Formula  Space group  Case  Theory  Result
SrSnS$_2$  #14  -  HSE06 + spin-orbit coupling  undoped Seebeck coefficient (best conducting, 900 K) -386 μV/K; undoped Seebeck coefficient (second, 900 K) 248 μV/K; undoped Seebeck coefficient (third, 900 K) 482 μV/K
C$_{13}$H$_{22}$O$_2$  #9  -  r2SCAN+rVV10  electron mass (at 4° from a) 5.4 m_e; electron mass (along b) 5.6 m_e; electron mass (at 4° from the normal to the ab plane) 23 m_e
(110) Sn$_2$WO$_5$ surface  #14  outermost layer SnO, subsurface O, a half layer of Sn$_2$O$_2$ and SnWO  r2SCAN+rVV10  surface energy 0.29 J/m2
MoPd$_2$Cu  #123  -  r2SCAN meta-GGA  interband ε2 (3 eV) 20; interband ε2 (5 eV) 7.8